DFT results

With r²SCAN, we obtain for PtAgAu₄ (Cmc2₁) a formation energy relative to the convex hull of 25 meV/atom, an energy of cohesion of 3.72 eV per atom, a N(EF) of 0.33 per eV per atom, a bare electronic specific heat coefficient γ of 4.74 mJ/(mol K²), a ρ of 17.69 g/cc and a formation enthalpy with spin-orbit coupling of -0.012 eV per atom.
Calculations on Ca6Cu2Sn (Immm) with r²SCAN yield a formation energy relative to the convex hull of 47 meV/atom, an energy of cohesion of 2.88 eV per atom, a N(EF) of 0.50 per eV per atom, a bare electronic specific heat coefficient γ of 10.53 mJ/(mol K²), a ρ of 3.05 g/cc and a formation enthalpy with spin-orbit coupling of -0.265 eV per atom.